First-principles data

CaAs<sub>2</sub>O<sub>6</sub> [C2/c, No. 15], (110) surface plane by r²SCAN => specific surface energy 0.51 J m-2
La2AlRhO6 [Pmc21], (010) surface by r²SCAN => specific surface energy 1.47 J m-2
Ba<sub>3</sub>BiO [Pm-3m, No. 221], (211) surface plane by r2SCAN+rVV10 => specific surface energy 0.49 J m-2
γ-UO<sub>3</sub> [I4<sub>1</sub>/amd, No. 141], (110) surface plane by r²SCAN (remark: perhaps lowered by a distortion) => specific surface energy 0.67 J m-2
Hf<sub>3</sub>SiO<sub>8</sub> [P-43m, No. 215], (310) surface plane by r²SCAN => specific surface energy 1.65 J m-2
NiTi [Pnma, No. 62], (001) surface plane, 10.1-Å-thick slab by PBEsol => specific surface energy 2.33 J m-2
Cs<sub>2</sub>MoOCl<sub>5</sub> [I4mm, No. 107], (100) surface plane, 7.2-Å-thick slab by r²SCAN => specific surface energy 0.11 J m-2
Fe<sub>2</sub>HfSi<sub>2</sub> [Pbcm, No. 57], (010) surface plane, 10.4-Å-thick slab by vdW-DF-C09 (remark: doubtful: it includes the strain energy of another functional's geometry) => specific surface energy 2.87 J m-2